BaCdSb2 in Imm2 by HSE06+D3 → net moment 0.00 μB per atom
orthorhombic P2Se2S in Cmc2_1, #36 by HSE06+D3 → net moment 0.00 μB per atom